TM run on ilmenite-type LiAsO3 in R-3 finished: theoretical minimum direct energy gap = 4.102 eV